At the HISS level, the (100) facet of CsAlCl4 (Pnma, #62) (d_slab = 17.5 Å) shows an E_vac − E_VBM of 8.57 eV.

At the hybrid DFT (HSE06) level, the (010) facet of MgZn2O3 (Imm2, #44) (terminated by ZnO over MgO, from the bulk band edges) shows an E_vac − E_VBM of 7.18 eV.

According to HISS, a freestanding sheet of In2Ga2Se5Te (Cm, #8) (thickness of 2 layers) (remark: doubtful) has an E_vac − E_VBM of 6.48 eV.

According to hybrid DFT (HSE06), the (001) facet of InCrO4F (C2/m, #12) (terminated by O over Cr, from the bulk band edges) has an E_vac − E_VBM of 9.76 eV.

At the r²SCAN+rVV10 level, the (001) surface of NaGa2PSe2 (I-4m2) shows an E_vac − E_VBM of 3.13 eV.

According to hybrid DFT (HSE06), the (1-11) surface of C16H12NiO12 (P-1) (ending in H2O (out of H2O2) over half a plane of H, O (out of H2O2) and H2O, from the bulk band edges) has an E_vac − E_VBM of 6.50 eV.

At the HSE12s level, a freestanding sheet of NbOBr2 (P-1, #2) (1-layer) shows an E_vac − E_VBM of 6.51 eV.

At the hybrid DFT (HSE06) level, the (102) facet of Bi2Cu2O2TeSe (P4mm, #99) (terminated by O over Cu and Te, from the bulk band edges) shows an E_vac − E_VBM of 4.63 eV.

According to DFT (r2SCAN), the (111) facet of K2HfF6 (Fm-3m, #225) (terminated by KF3 over Hf, from the bulk band edges) has an E_vac − E_VBM of 8.84 eV.

According to DFT (r2SCAN), the (100) facet of Ba2AlSbO6 (Fm-3m, #225) (terminated by AlSbO4 over Ba2O2, from the bulk band edges) has an E_vac − E_VBM of 6.64 eV.

At the r²SCAN+rVV10 level, the (100) facet of SiPF7 (Pmn21, #31) shows an E_vac − E_VBM of 8.06 eV.

According to hybrid DFT (HSE06), the (11-2) facet of Ag2CdSnSeS3 (Cm, #8) (terminated by Se over Sn, from the bulk band edges) has an E_vac − E_VBM of 5.98 eV.

At the hybrid DFT (HSE06) level, the (210) facet of tetragonal GeO2 (terminated by O over Ge, from the bulk band edges) shows an E_vac − E_VBM of 9.12 eV.

At the DFT (r2SCAN) level, the (110) surface of BeSiP2 (I-42d) shows an E_vac − E_VBM of 5.84 eV.

According to DFT (r2SCAN), the (100) facet of Cu2InAlSe3S (P1, #1) (terminated by Cu over Se, from the bulk band edges) has an E_vac − E_VBM of 5.25 eV.

According to hybrid DFT (HSE06), the (11-1) surface of AgCuIn2Te2Se2 (C2) (ending in Ag over Te, from the bulk band edges) has an E_vac − E_VBM of 5.39 eV.

At the DFT (r2SCAN) level, the (10-1) facet of LaNb3O9 (P21/m, #11) (terminated by La over 2 O, from the bulk band edges) shows an E_vac − E_VBM of 6.10 eV.

At the HISS level, the (100) facet of ordered In0.5Al0.5Se (P-1, #2) (d_slab = 14.8 Å) shows an E_vac − E_VBM of 5.31 eV.

At the hybrid DFT (HSE06) level, a freestanding sheet of Ca2MnI6 (R-3, #148) (thickness of 2 layers) shows an E_vac − E_VBM of 7.00 eV.

According to hybrid DFT (HSE06), the (0001) facet of MoSeS (P-3m1, #164) (terminated by S over Mo, from the bulk band edges) has an E_vac − E_VBM of 5.77 eV.

According to DFT (r2SCAN), the (10-12) surface of CuScS2 (P3m1) (ending in S over Cu, from the bulk band edges) has an E_vac − E_VBM of 4.99 eV.

According to r²SCAN+rVV10, the (100) facet of HgIn4Te3 (C2/m, #12) has an E_vac − E_VBM of 4.73 eV.

At the r²SCAN+rVV10 level, the (10-1) surface of NaMnCl4 (C2/c) shows an E_vac − E_VBM of 7.80 eV.

At the r²SCAN+D3(BJ) level, a freestanding sheet of Sb2SeTe2 (P21/m, #11) (1-layer) shows an E_vac − E_VBM of 5.29 eV.